Calculated properties

Cd8GeSi3O16 in #21 was studied in HSE06, where its volume of the unit cell equals 716.8 Å³, its number of formula units Z equals 2 and its volume per atom equals 12.80 Å³.